Computed values

Ca3LaRh (space group C2/m); r2SCAN; E_above_hull 21 meV/atom; cohesive energy 3.43 eV per atom; D_calc 3.41 g/cm³
BaGaGeH (space group P3m1); r2SCAN; E_above_hull 0.0 meV/atom; cohesive energy 3.39 eV per atom; D_calc 5.48 g/cm³
Yb2V2O7 (space group Fd-3m); r2SCAN+U (remark: One compound that might be among its lowest competing phases, Yb2V3O9 (structure by analogy, space group P1, with 28 atoms in its primitive cell), went uncalculated, so the energy above the hull may be too low); E_above_hull 23 meV/atom
C7H4FeN2O6 (space group Pna21); r2SCAN+rVV10; E_above_hull 198 meV/atom; cohesive energy 5.37 eV per atom; D_calc 2.04 g/cm³
CsLiTiBr6 (space group P312); r2SCAN+rVV10; E_above_hull 71 meV/atom; cohesive energy 3.37 eV per atom; D_calc 3.50 g/cm³
Bi4Te5S (space group Cm); r2SCAN+rVV10; E_above_hull 28 meV/atom; cohesive energy 2.85 eV per atom; D_calc 7.44 g/cm³; formation enthalpy with spin-orbit coupling -0.189 eV per atom
NaAgPuCl5 (space group C2/c); r2SCAN+U; E_above_hull 62 meV/atom; D_calc 3.86 g/cm³
C20H26Cl6N6O4Pu (space group P-1); r2SCAN+rVV10; E_above_hull 234 meV/atom; cohesive energy 4.66 eV per atom; D_calc 2.12 g/cm³; formation enthalpy with spin-orbit coupling -0.436 eV per atom
FeS2O6 (space group P-1); r2SCAN+U; E_above_hull 71 meV/atom; D_calc 2.76 g/cm³
Ca3GaP3 (space group Cmce); r2SCAN; E_above_hull 16 meV/atom; cohesive energy 3.93 eV per atom; D_calc 2.88 g/cm³
ScIn3F6 (space group Fmmm); r2SCAN; E_above_hull 133 meV/atom; cohesive energy 4.34 eV per atom; D_calc 4.40 g/cm³
Sr3CoTaO7 (space group Aea2); r2SCAN+U; E_above_hull 26 meV/atom; D_calc 6.30 g/cm³; formation enthalpy with spin-orbit coupling -2.889 eV per atom
PaMoO5 (space group C2/c); r2SCAN; E_above_hull 57 meV/atom; cohesive energy 6.67 eV per atom; D_calc 6.98 g/cm³; formation enthalpy with spin-orbit coupling -2.940 eV per atom
YbMgCdP2 (space group P3m1); r2SCAN; E_above_hull 0.0 meV/atom; cohesive energy 3.26 eV per atom; D_calc 5.80 g/cm³; formation enthalpy with spin-orbit coupling -0.931 eV per atom
BiCuMgS3 (space group P21/m); r2SCAN; E_above_hull 78 meV/atom; cohesive energy 3.51 eV per atom; D_calc 5.43 g/cm³; formation enthalpy with spin-orbit coupling -0.668 eV per atom
Ba2YFeO5 (space group P21/c); r2SCAN+U; E_above_hull 0.0 meV/atom; D_calc 5.51 g/cm³